Computed values

1. half-Heusler MgAuSn: PBEsol, harmonic upper bound over lower bound of the lowest phononic bandgap from DFT-PBEsol (taken as 1 without a gap) 1.07, zero-point vibrational energy calculated with PBEsol 25.3 meV per atom, vibrational entropy at 298 K (PBEsol) 117.9 J/(mol K)
2. Cs3LaF6 [R-3]: PBEsol, harmonic upper bound over lower bound of the lowest phononic bandgap from DFT-PBEsol (taken as 1 without a gap) 1.57, zero-point vibrational energy calculated with PBEsol 26.0 meV per atom, vibrational entropy at 298 K (PBEsol) 434 J/(mol K), PBEsol harmonic phonon heat capacity C$_{V}$ at 298 K 236 J/(mol K)